Simulation summary

RPA@r²SCAN run on NaH₂N in Pmmn, #59 finished: ΔH_f = -0.4 eV per atom [experiment: NaH2N (Fddd): formation enthalpy -28.4 kcal/mol (298 K)]